r2SCAN+U predicts that Rb$_{2}$CaVF$_{6}$ [Fm$\bar{3}$m, no. 225] has a modulus of rigidity of 34 GPa and an E of 87 GPa.

r2SCAN predicts that SrYbAg$_{2}$Sb$_{2}$ [P3m1, no. 156] (without spin polarization) has a modulus of rigidity of 28 GPa and an E of 70 GPa.

r2SCAN predicts that beta-tellurium trioxide has a modulus of rigidity of 116 GPa and an E of 259 GPa.

r2SCAN gives Ce$_{2}$ThN [P4/nmm, no. 129] a modulus of rigidity of 45.9 GPa and an E of 112 GPa.

r2SCAN predicts that beta-gallium oxide [C2/m, no. 12] has a modulus of rigidity of 80 GPa and an E of 208 GPa. In experiments on Ga2O3 (C2/m), the shear modulus is 88 GPa (β, Voigt average from measured single-crystal stiffnesses) and the Young's modulus is 261 GPa (β, single crystal, nanomechanical resonators).

r2SCAN gives Cr$_{6}$NiPt [Pm$\bar{3}$, no. 200] a modulus of rigidity of 101 GPa and an E of 240 GPa.

r2SCAN gives orthorhombic beryllium silicon nitride [Pna2$_{1}$, no. 33] a modulus of rigidity of 188 GPa and an E of 446 GPa.

r2SCAN gives NaB$_{2}$F$_{7}$ [C2, no. 5] a modulus of rigidity of 8.6 GPa and an E of 23 GPa.

PBE predicts that rock-salt lanthanum nitride [Fm$\bar{3}$m, no. 225] has a modulus of rigidity of 67 GPa and an E of 171 GPa.

PBE predicts that Mg$_{5}$As$_{2}$O$_{10}$ [P$\bar{1}$, no. 2] has a modulus of rigidity of 65.3 GPa and an E of 163 GPa.

r2SCAN gives HfMoAs [Pnma, no. 62] a modulus of rigidity of 82 GPa and an E of 215 GPa.

r2SCAN+U gives Cr$_{2}$O$_{3}$F [Amm2, no. 38] a modulus of rigidity of 99 GPa and an E of 256 GPa.

r2SCAN predicts that Gd$_{2}$LuH$_{3}$S$_{3}$ [P$\bar{6}$m2, no. 187] has a modulus of rigidity of 73 GPa and an E of 174 GPa.

r2SCAN+rVV10 gives thallium antimony telluride (TlSbTe$_{2}$) [P$\bar{3}$m1, no. 164] a modulus of rigidity of 17.4 GPa and an E of 44.7 GPa.

r2SCAN predicts that Dion–Jacobson CsBa$_{2}$Ta$_{3}$O$_{10}$ has a modulus of rigidity of 53.3 GPa and an E of 135 GPa.

r2SCAN gives MgRuSi [P4/nmm, no. 129] a modulus of rigidity of 56 GPa and an E of 143 GPa.

r2SCAN gives HfPtSn [F-43m] (no spin) a modulus of rigidity of 74 GPa and an E of 190 GPa.

r2SCAN gives TaCoGe [P4/nmm, no. 129] a modulus of rigidity of 100 GPa and an E of 260 GPa.

r2SCAN predicts that Th$_{2}$SnN$_{2}$Br [P4/nmm, no. 129] has a modulus of rigidity of 38 GPa and an E of 95 GPa.

r2SCAN+rVV10 predicts that K$_{2}$LiLuCl$_{6}$ [Fm$\bar{3}$m, no. 225] has a modulus of rigidity of 15.3 GPa and an E of 39 GPa.

r2SCAN predicts that PtBe$_{4}$Al [F$\bar{4}$3m, no. 216] has a modulus of rigidity of 141 GPa and an E of 330 GPa.

r2SCAN predicts that TiVNi$_{2}$Si$_{2}$ [Pmn2$_{1}$, no. 31] has a modulus of rigidity of 106 GPa and an E of 268 GPa.

r2SCAN gives NiGaO(PO$_{4}$) [C2/m, no. 12] a modulus of rigidity of 53 GPa and an E of 134 GPa.

r2SCAN gives LuSF [Pnma] a modulus of rigidity of 58 GPa and an E of 145 GPa.

PBE predicts that Li2TiS3 [C2/m] has a modulus of rigidity of 33 GPa and an E of 81 GPa.

r2SCAN predicts that NaCoZnH$_{6}$ [P3m1, no. 156] has a modulus of rigidity of 11.3 GPa and an E of 29.3 GPa.

r2SCAN+rVV10 predicts that SnSb$_{2}$Te$_{4}$ [R$\bar{3}$m, no. 166] has a modulus of rigidity of 23 GPa and an E of 56 GPa.

r2SCAN predicts that ZrCuAl [Imma, no. 74] has a modulus of rigidity of 82 GPa and an E of 202 GPa.

r2SCAN predicts that EuPtBi [P6$_{3}$/mmc, no. 194] has a modulus of rigidity of 18 GPa and an E of 49 GPa.

r2SCAN+rVV10 gives TiMoO₂(PO₄)₂ [P4/n] a modulus of rigidity of 65 GPa and an E of 149 GPa.

r2SCAN gives KZnP [P63/mmc] a modulus of rigidity of 30 GPa and an E of 73 GPa.

r2SCAN+rVV10 predicts that CsTaS3 [Pna21] has a modulus of rigidity of 12 GPa and an E of 30 GPa.